Calculated properties

formula	symmetry	method	magnetic moment per atom [μB per atom]
orthorhombic Ni5Si	#38	DFT-r2SCAN	0.33